First-principles data

When Ba2AsVO6 (Amm2, No. 38) is calculated with PBE (remark: doubtful: the k-mesh, or the interpolation on it, may be too coarse; another spin order may be lower), the total spin moment is 0.74 μB/formula unit.
When VCu2Cl6 (R3, No. 146) is calculated with rev-vdW-DF2 (remark: another spin order may be lower), the total spin moment is 1.00 μB per formula unit.
We ran r2SCAN+rVV10 on Rh3MnSb4 (P2_1/c, No. 14) and found that its total spin moment is 0.00 μB per formula unit.
When rutile-type ZnF2 is calculated with r2SCAN0, the net moment per formula unit is 0.00 μB.
We ran r2SCAN+rVV10 on BiAuNa (F-43m, No. 216) and found that its net magnetic moment per formula unit is 0.00 μB.
We ran r2SCAN on SrZn11 (I41/amd) and found that its magnetic moment is 0.00 μB per formula unit.
When InTi2AlSb4 (R3m) is calculated with r2SCAN+rVV10 (remark: another spin order may be lower), the total spin moment is 2.18 μB per formula unit.
When U2PN2 (I4/mmm) is calculated with BEEF-vdW (remark: another spin order may be lower), the net moment is 3.00 μB per formula unit.